DFT results

With r2SCAN+rVV10 with HSE06 band edges, we obtain for Se vacancy in YScSe3 in C2/m (site 4i at 0.25 0 0.74) (remark: further charges may be stable) a (+2/+1) level relative to the valence band maximum of 1.39 eV, a (+2/+1) level's depth below the conduction band minimum of 0.05 eV, a (+1/0) level relative to the valence band maximum of 1.43 eV and a (+1/0) level's depth below the conduction band minimum of 0.01 eV.
With DD-RSH-CAM, we obtain for hydrogen in an interstitial position in β-Y<sub>2</sub>Si<sub>2</sub>O<sub>7</sub> a (+1/-1) level relative to the valence band maximum of 5.80 eV and a (+1/-1) level's depth below the conduction band minimum of 2.83 eV.
With r2SCAN+rVV10 with HSE06 band edges, we obtain for antisite oxygen on the fluorine sublattice in SnB<sub>2</sub>O<sub>3</sub>F<sub>2</sub> in #157 a (+1/0) level relative to the valence band maximum of 0.35 eV, a (+1/0) level's depth below the conduction band minimum of 5.46 eV, a (0/-1) level relative to the valence band maximum of 1.06 eV and a (0/-1) level's depth below the conduction band minimum of 4.75 eV.
Calculations on an oxygen substitutional on nitrogen in YWN<sub>3</sub> in #11 (at (0.07, 0.25, 0.65) on a 2e lattice site) with r2SCAN with HSE06 band edges (remark: further charges may be stable) yield a (+1/0) level relative to the valence band maximum of 2.17 eV and a (+1/0) level's depth below the conduction band minimum of 0.22 eV.
Calculations on a vacant antimony site in GaAlSb<sub>2</sub> in #115 with r2SCAN+rVV10 with HSE06 band edges yield a (-2/-3) level relative to the valence band maximum of 0.73 eV and a (-2/-3) level's depth below the conduction band minimum of 0.37 eV.
Calculations on F on O's site in Cd3(AsO4)2 in P21/c (site 4e at 0.12 0.56 0.11) with DFT-HSE06 yield a (+1/-1) level relative to the valence band maximum of 3.06 eV and a (+1/-1) level's depth below the conduction band minimum of 0.44 eV.
With DD-RSH-CAM, we obtain for Al on Zr's site in HfZrO4 in Cmmm a (+3/+2) level relative to the valence band maximum of 1.23 eV, a (+3/+2) level's depth below the conduction band minimum of 5.22 eV, a (0/-1) level relative to the valence band maximum of 1.79 eV and a (0/-1) level's depth below the conduction band minimum of 4.65 eV.
With r2SCAN with HSE06 band edges, we obtain for a nickel substitutional on vanadium in AlVO<sub>4</sub> in #12 (remark: further charges may be stable) a (+2/+1) level relative to the valence band maximum of 1.15 eV, a (+2/+1) level's depth below the conduction band minimum of 2.72 eV, a (+1/0) level relative to the valence band maximum of 1.40 eV and a (+1/0) level's depth below the conduction band minimum of 2.47 eV.